r²SCAN with hybrid band edges predicts that amorphous Be2P2O7 on a 4H-SiC substrate (remark: a learned potential made the glass) has a ΔEv (barrier for holes) of 2.836 eV. r²SCAN+rVV10 gives Nb4AgS8 (R3m) an elastic constant C11 of 180 GPa, an elastic constant C12 of 53.7 GPa, an elastic constant C13 of 15.3 GPa, an elastic constant C33 of 66.7 GPa, an elastic constant C44 of 14.6 GPa and an elastic constant C14 of 3.4 GPa. DFT (r2SCAN) predicts that Pt12Ga3Ge (P4/mmm) has an interband ε2 averaged over 800–2500 nm of 22. DFT (PBEsol) gives ZnCoRhTi (F-43m) a density of states within about 0.2 eV of the Fermi energy of 0.192 states/eV per atom, a ⟨vF⟩ of 3.822 10⁵ m/s, a Hill-averaged shear modulus GH of 89.02 GPa, a VRH-averaged elastic modulus E of 233.8 GPa, an elastic stiffness coefficient c11 of 298.1 GPa and an elastic stiffness coefficient c12 of 163.6 GPa. r²SCAN+U gives Cr4FeMgO8 (Cm) a highest lattice vibrational frequency of 698 cm⁻¹, a maximum longitudinal phonon frequency at the Gamma point of 698 cm⁻¹, a mean phonon frequency of 408 cm⁻¹, a Debye temperature from the mean phonon frequency of 782 K, a widest phononic band gap of 24 cm⁻¹ and a zero-point vibrational energy (ZPVE) of 75.9 meV per atom. r²SCAN+U predicts that O′3-type Co2Na3SbO6 has an absolute value of eQV_zz/h at the antimony nucleus of 37.0 MHz and a maximum antimony nuclear quadrupole resonance (NQR) frequency of 10.8 MHz. DFT (r2SCAN) gives Cu4Zr3P2 (P-62m) a shear elastic modulus of 83.1 GPa, a tensile modulus of 212 GPa, a Poisson ratio (ν) of 0.28, a mass density of 7.31 g/cm^3, an inverse volume compressibility of 159 GPa and a universal anisotropy index (5G_V/GR + KV/KR − 6) of 0.56. r²SCAN+rVV10 predicts that Sn2MgSb2 (Cmc21) has a Sn 5s PDOS at EF (states/eV/Sn atom) of 0.055, a Sn 5p PDOS at EF (states/eV/Sn atom) of 0.21, a Sb 5s PDOS at EF (states/eV/Sb atom) of 0.039 and a Sb 5p PDOS at EF (states/eV/Sb atom) of 0.17. hybrid DFT (HSE06) gives Cr2Ti3 (R-3m) an enthalpy of formation of 0.40 eV/atom. DFT (r2SCAN) predicts that Ca2Al(SO4)2ClF2·4H2O (I4/m) has a static dielectric constant ε0 of 6.7. r²SCAN with HSE06 band edges gives a Ge-on-Ca antisite defect in Ca2Ge7O16 (P-4b2) (in the growth that favours it most) (remark: further charges may be stable) a formation energy ΔEf with the Fermi level at the center of the bandgap of 1.57 eV. hybrid DFT (HSE06) gives AgTmTe2 (P-3m1) an enthalpy of formation of -1.07 eV/atom. r²SCAN+rVV10 gives C16H19BrO3 (P-1) an energy above the convex hull of 158 meV per atom, a cohesive energy per atom of 4.77 eV/atom and a mass density of 1.61 g/cm^3. DFT (r2SCAN) gives IrZn (P-6m2) an enthalpy of formation of -0.22 eV/atom. DFT (r2SCAN) predicts that Zn4NbTa (F-43m) (remark: metallic, and in good metals electrons carry most of the heat) has a bulk modulus divided by modulus of rigidity of 1.60, a compressional wave velocity of 5.43 km/s, a transverse sound velocity of 3.17 km/s, an average speed of sound of 3.52 km/s, a ΘD of 428 K and a κph,min of 1.1 W/(m·K). r²SCAN+U predicts that K2CrOF5 (Cmcm) has a K rms displacement from equilibrium along a, ⟨u_a²⟩^(1/2), at 298 K of 0.159 Å, an RMS atomic displacement (K, b axis, 298 K) of 0.158 Å, a square root of the c-axis mean-square displacement (MSD) of K at 298 K of 0.150 Å, a Cr rms displacement from equilibrium along a, ⟨u_a²⟩^(1/2), at 298 K of 0.135 Å, an RMS atomic displacement (Cr, b axis, 298 K) of 0.133 Å and a square root of the c-axis mean-square displacement (MSD) of Cr at 298 K of 0.125 Å. PET-OMAD-S (machine-learned potential) gives AuK2Br2Cl2 (Cmmm) (-1.5% biaxial strain in the (001) plane) a minimum optical phonon frequency ω_min at the Γ point (imaginary modes negative) of 50.20 cm⁻¹. DFT (r2SCAN) gives Nb4Ge2C (Pbam) a ⟨V_Bader⟩(Nb) of 15.0 Å³, a ⟨V_Bader⟩(Ge) of 20.1 Å³ and a ⟨V_Bader⟩(C) of 11.6 Å³. DFT (PBEsol) gives Ga3InN4 (R3m) (on the lattice of InAl3N4) a Hill-averaged shear modulus GH of 83.48 GPa, a VRH-averaged elastic modulus E of 222.0 GPa, an elastic stiffness coefficient c11 of 353.1 GPa, an elastic stiffness coefficient c12 of 151.4 GPa and an elastic stiffness coefficient c13 of 131.2 GPa. DFT (PBEsol) gives Sn2Cu (Pnma) an enthalpy of formation of -0.02 eV/atom. DFT (r2SCAN) predicts that the (10-10) surface of Au2Al2Sn (P63/mmc) (ending in half a plane of Sn over AuAl) has an E_surf of 0.93 J m-2. DFT (LDA) predicts that AgCuGe4P6 (Cm) (remark: doubtful: it includes the strain energy of another functional's geometry) has an enthalpy of formation of 0.00 eV/atom. DFT (r2SCAN) predicts that Rh6WSb (P4/mmm) has an electric field gradient Vzz at W of 2.99 ×10²¹ V/m², a ηQ(W) of 0.00, an electric field gradient Vzz at Sb of 6.26 ×10²¹ V/m², a ηQ(Sb) of 0.00, an absolute value of eQV_zz/h at the antimony nucleus of 82.3 MHz and a maximum antimony nuclear quadrupole resonance (NQR) frequency of 24.7 MHz. r²SCAN+rVV10 gives a (01-12)-oriented surface of In3Pd2 (P-3m1) an E_surf of 1.26 J m-2.